Computed values

HSE06 predicts that orthorhombic KAlSb4 [Pnma, #62] has a conventional cell volume (24 atoms) of 806.4 Å³ and a volume per atom of 33.60 Å³.